According to PBEsol, Co2Mn2SiGe in P-6m2, No. 187 (superlattice with 1/1 periodicity) has a volume of 11.3 Å³ per atom.
According to r2SCAN, Ir2SrSi2 in P4/nmm, No. 129 has a volume of 17.6 Å³ per atom.
At the r2SCAN level, SrBiO4B in P2_1/c, No. 14 shows a volume of 14.4 Å³ per atom.
At the LDA level, AuY3Mg3Si2 in P-62m, No. 189 shows a volume of 20.5 Å³ per atom.